Rb2UF6 (Cmcm) by DFT-HSE06 -> high-frequency dielectric constant ε∞ 2.24, refractive index n 1.50, birefringence 0.015, electronic zero-frequency reflectivity R(0) 0.040, optical polarizability 11.1 Å³ per formula unit; vs experiment: Rb2UF6 (phase not stated): refractive index 1.477 (middle principal value)